{"formula": "ScYCF2", "sg": "P3m1", "xc": "DFT (r2SCAN)", "remark": "signs depend on the cell's orientation", "EO coefficient r22 [pm/V]": -3.40, "EO coefficient r33 [pm/V]": -2.17, "EO coefficient r51 [pm/V]": 1.67, "EO coefficient r13 [pm/V]": 0.82}